crystal, space group, theory, result, experiment
triclinic P15H, "P-1, No. 2", r2SCAN+rVV10 shifted to the HSE06 gap, refractive index extrapolated to infinite wavelength 2.93; ε_inf 8.60; RI at 589 nm 3.24; long-wavelength birefringence 0.317; double refraction for 589 nm light 0.427; energy at which direct absorption first reaches 1 per micrometre 2.55 eV, -
rhombohedral C6H12PN3, "R3m, No. 160", r2SCAN+rVV10 shifted to the HSE06 gap, refractive index extrapolated to infinite wavelength 1.75; ε_inf 3.06; RI at 589 nm 1.77; long-wavelength birefringence 0.039; double refraction for 589 nm light 0.043; Abbe number Vd 41, -
tetragonal Sr2SmCu2TaO8, "P4/mmm, No. 123", r2SCAN shifted to the HSE06 gap, refractive index extrapolated to infinite wavelength 2.22; ε_inf 4.92; RI at 589 nm 2.36; long-wavelength birefringence 0.274; double refraction for 589 nm light 0.386; Abbe number Vd 8.8, -
rhombohedral AcIClF, "R3m, No. 160", r2SCAN shifted to the HSE06 gap + SOC, refractive index extrapolated to infinite wavelength 1.90; ε_inf 3.61; RI at 589 nm 1.94; long-wavelength birefringence 0.016; double refraction for 589 nm light 0.017; Abbe number Vd 30, -
orthorhombic Cs2MgS2, "Ibam, No. 72", r2SCAN+rVV10 shifted to the HSE06 gap, refractive index extrapolated to infinite wavelength 1.89; ε_inf 3.58; RI at 589 nm 1.95; long-wavelength birefringence 0.023; double refraction for 589 nm light 0.027; Abbe number Vd 23, -
monoclinic NaBa2Ni3O6, "C2/m, No. 12", r2SCAN+U shifted to the HSE06 gap, refractive index extrapolated to infinite wavelength 2.19; ε_inf 4.81; RI at 589 nm 2.39; long-wavelength birefringence 0.187; double refraction for 589 nm light 0.293; energy at which direct absorption first reaches 1 per micrometre 1.95 eV, -
monoclinic Rb2Pm2HfTe6, "C2/m, No. 12", r2SCAN+rVV10 shifted to the HSE06 gap, refractive index extrapolated to infinite wavelength 2.63; ε_inf 6.92; RI at 589 nm 3.33; long-wavelength birefringence 0.320; double refraction for 589 nm light 0.932; energy at which direct absorption first reaches 1 per micrometre 2.21 eV, -
Ba2AgPuO6, C2/m, r2SCAN shifted to the HSE06 gap, refractive index extrapolated to infinite wavelength 2.42; ε_inf 5.87; RI at 589 nm 2.73; long-wavelength birefringence 0.029; double refraction for 589 nm light 0.017; energy at which direct absorption first reaches 1 per micrometre 2.36 eV, -
triclinic NiMn3Sn2(PO4)6, "P1, No. 1", r2SCAN+U shifted to the HSE06 gap, refractive index extrapolated to infinite wavelength 1.90; ε_inf 3.62; RI at 589 nm 1.18; long-wavelength birefringence 0.254; double refraction for 589 nm light 1.025; energy at which direct absorption first reaches 1 per micrometre 1.55 eV, -
cubic La3Sb5O12, "I-43m, No. 217", r2SCAN shifted to the HSE06 gap, refractive index extrapolated to infinite wavelength 2.08; ε_inf 4.34; RI at 589 nm 2.15; Abbe number Vd 21; energy at which direct absorption first reaches 1 per micrometre 4.31 eV; calculated offset of the absorption onset above the band gap 0.00 eV, -
triclinic C19H17NO2, "P-1, No. 2", r2SCAN+rVV10 shifted to the HSE06 gap, refractive index extrapolated to infinite wavelength 1.74; ε_inf 3.04; RI at 589 nm 1.77; long-wavelength birefringence 0.090; double refraction for 589 nm light 0.099; Abbe number Vd 33, -
monoclinic AlPSe, "C2/m, No. 12", r2SCAN+rVV10 shifted to the HSE06 gap, refractive index extrapolated to infinite wavelength 2.55; ε_inf 6.51; RI at 589 nm 2.70; long-wavelength birefringence 0.284; double refraction for 589 nm light 0.377; energy at which direct absorption first reaches 1 per micrometre 2.03 eV, -
triclinic FeIBr, "P-1, No. 2", r2SCAN+U+rVV10 shifted to the HSE06 gap, refractive index extrapolated to infinite wavelength 1.97; ε_inf 3.88; RI at 589 nm 2.04; long-wavelength birefringence 0.075; double refraction for 589 nm light 0.093; Abbe number Vd 18, -
monoclinic BaCa(CO3)2, "C2/c, No. 15", r2SCAN shifted to the HSE06 gap, refractive index extrapolated to infinite wavelength 1.65; ε_inf 2.71; RI at 589 nm 1.66; long-wavelength birefringence 0.157; double refraction for 589 nm light 0.164; Abbe number Vd 66, "BaCa(CO3)2 (alstonite): refractive index 1.671 (single crystal, at 589 nm, middle principal value, natural crystal, Alston)"
rhombohedral Rb3U4O12, "R-3m, No. 166", r2SCAN+U shifted to the HSE06 gap, refractive index extrapolated to infinite wavelength 2.05; ε_inf 4.19; RI at 589 nm 2.11; long-wavelength birefringence 0.003; double refraction for 589 nm light 0.004; Abbe number Vd 24, -
orthorhombic K2AgBi, "Cmcm, No. 63", r2SCAN shifted to the HSE06 gap + SOC, refractive index extrapolated to infinite wavelength 2.91; ε_inf 8.49; RI at 589 nm 3.73; long-wavelength birefringence 0.647; double refraction for 589 nm light 1.555; energy at which direct absorption first reaches 1 per micrometre 1.48 eV, -